Calculated properties

Task: estimate the DFT-LDA result for Co3In2B2 (Cmmm).
Answer: DOS near E_F (about ±0.2 eV) 0.648 states/eV per atom and largest on-site spin moment 0.000 Bohr magnetons

Task: estimate the r2SCAN+rVV10 result for a (103)-oriented surface of Au2 Ba1 Se2 (I41/amd) (terminated by half a layer of Au, with Se beneath).
Answer: computed energy gap at the surface 1.62 eV

Task: estimate the GGA-PBEsol result for CaMgGa3 (I-4m2) (on the lattice of CaZnGa3).
Answer: lowest optical-branch frequency at the BZ center (negative for an imaginary mode) 91.78 cm-1

Task: estimate the r2SCAN with spin–orbit coupling result for positive charge carriers (holes) in Ba1 Bi2 O1 Sr3 (I4mm) (remark: The undoped crystal's own electrons and holes change the coefficient by 10 μV/K or more up to 10¹⁹ per cm³ at 900 K, and the second set's often at heavier doping and lower temperature too. Those values hang on the gap, and on giving electrons and holes the same relaxation time. r2SCAN usually makes a gap too narrow. HSE06 gives these bands a gap of 0.68 eV).
Answer: S (600 K, doping 1e+18 cm⁻³) 453 uV/K, S (600 K, doping 1e+19 cm⁻³) 267 uV/K, S (600 K, doping 1e+20 cm⁻³) 97 uV/K and S (600 K, doping 1e+21 cm⁻³) 37 uV/K